DFT results

Task: estimate the DFT (r2SCAN) result for Ag2CdGeTe4 (space group I-4).
Answer: magnetic moment per formula unit 0.00 μB

Task: estimate the DFT (r2SCAN) result for Ba4ZnTiTa2O12 (space group #123).
Answer: total magnetic moment 0.00 μB per formula unit

Task: estimate the DFT (r2SCAN) result for KCo4F13 (space group #82).
Answer: total spin moment 0.00 μB per formula unit

Task: estimate the r²SCAN+rVV10 result for In3Te2 (space group #166).
Answer: total magnetization per formula unit 0.00 μB

Task: estimate the DFT (r2SCAN) result for MgHf2ON2 (space group #129).
Answer: total spin moment 0.00 μB per formula unit

Task: estimate the r²SCAN+rVV10 result for Zr4CuO2 (space group #63).
Answer: total spin moment per formula unit 0.00 μB

Task: estimate the DFT (r2SCAN) result for Cu2TiO3 (space group Pccm).
Answer: total spin moment per formula unit 0.00 μB

Task: estimate the r²SCAN+rVV10 result for MgGeSe3 (space group Pm).
Answer: magnetic moment 0.00 μB/formula unit

Task: estimate the DFT (r2SCAN) result for AgCd(NO2)3 (space group #5).
Answer: total magnetization per formula unit 0.00 μB

Task: estimate the DFT (r2SCAN) result for Nb6AuIn (space group #53).
Answer: magnetic moment per formula unit 0.00 μB

Q: What does BEEF-vdW give for chromous sulfide (CrS) (space group #194)?
A: The magnetic moment per formula unit is 0.00 μB.

Q: What does r²SCAN+rVV10 give for WMo2O8 (space group #164)?
A: The total spin moment per formula unit is 0.00 μB.

Task: estimate the DFT (r2SCAN) result for Ba24InSb7(BO3)8 (space group #164).
Answer: total spin moment 0.00 μB/formula unit

Task: estimate the AM05+SOC result for Mn2Co3PtNi2 (space group #65) (remark: another spin order may be lower).
Answer: net moment per formula unit 12.14 μB

Q: What does DFT (PBE) give for ZrGeSb (space group #129)?
A: The magnetic moment per formula unit is 0.00 μB.

Q: What does DFT (r2SCAN) give for Li4Al3Ti3Nb5O25 (space group #8)?
A: The magnetic moment is 0.00 μB per formula unit.